Bi<sub>2</sub>MgO<sub>6</sub> (110) [P4<sub>2</sub>/mnm]/SiO<sub>2</sub> (100) [P4<sub>1</sub>2<sub>1</sub>2]
functional: r²SCAN+rVV10
shortest interfacial contact distance: 1.65 Å

tetragonal Ca<sub>10</sub>Si<sub>6</sub>F (I-42m), (101) face, terminated by a half-occupied layer of SiF over Ca
functional: r2SCAN
specific surface energy: 1.01 J/m^2

Tl3Zn2VF9 (P-3m1)
functional: r²SCAN+U
effective mass of electrons in the (001) plane: 0.50 m₀
electron effective mass along [001]: 0.48 m₀

rhombohedral CaGa<sub>2</sub>P<sub>2</sub>O<sub>7</sub> (R32), in the CaGa<sub>2</sub>As<sub>2</sub>O<sub>7</sub> lattice
functional: RS-DDH
calculated minimum direct band gap: 5.920 eV

orthorhombic Sc<sub>2</sub>NiB<sub>6</sub> (Pbam)
functional: r2SCAN
EFG V<sub>zz</sub> (Ni): -2.62 ×10²¹ V/m²
Ni-site field-gradient asymmetry parameter: 0.53
Ni quadrupolar coupling constant C<sub>Q</sub> (absolute value): 10.3 MHz
highest nuclear quadrupole resonance frequency of nickel: 5.37 MHz

orthorhombic SrCaPb (Pnma), 300 K
functional: r2SCAN
lattice contribution to the thermal conductivity parallel to a: 1.3 W m-1 K-1
κ<sub>ph</sub> ∥ b: 1.6 W m-1 K-1
lattice thermal conductivity κ<sub>l</sub> in the c direction: 1.3 W m-1 K-1

amorphous (Al<sub>2</sub>O<sub>3</sub>)<sub>0.415</sub>(HfO<sub>2</sub>)<sub>0.519</sub>(Nb<sub>2</sub>O<sub>5</sub>)<sub>0.067</sub>
functional: r2SCAN
remark: a learned potential made the glass
static dielectric constant ε<sub>0</sub>: 13.3

monoclinic Na<sub>3</sub>Li<sub>2</sub>SbO<sub>5</sub> (C2/m)
functional: r2SCAN
hull distance: 49 meV per atom
cohesive energy per atom: 3.92 eV/atom
D<sub>calc</sub>: 3.65 g/cm3
formation enthalpy with spin-orbit coupling: -1.818 eV/atom

rhombohedral DyAu3Al7 (R-3c, no. 167)
functional: r2SCAN
C11: 186 GPa
C12: 75.4 GPa
C13: 66.7 GPa
C33: 245 GPa
C44: 83.2 GPa
C14: -1.9 GPa

orthorhombic BiCmRu<sub>2</sub>O<sub>7</sub> (Imma)
functional: r2SCAN
d<sub>NN</sub>(Ru–O): 1.99 Å
d<sub>NN</sub>(Bi–O): 2.24 Å
nearest-neighbour distance d(Cm–O): 2.24 Å

Rb2PbNiF6 (Fm-3m)
functional: r²SCAN+U
mean Bader atomic volume of rubidium: 25.6 Å3
mean Bader atomic volume of lead: 20.1 Å3
mean Bader atomic volume of nickel: 8.7 Å3
mean Bader atomic volume of fluorine: 15.3 Å3

orthorhombic La<sub>2</sub>NiP (Cmcm)
functional: r²SCAN+rVV10
volume-specific absorption cross-section σ<sub>abs</sub>/V of a small sphere in H₂O (400–700 nm): 18 μm²/μm³
volume-specific absorption cross-section σ<sub>abs</sub>/V of a small sphere in H₂O (700–1350 nm): 8.3 μm²/μm³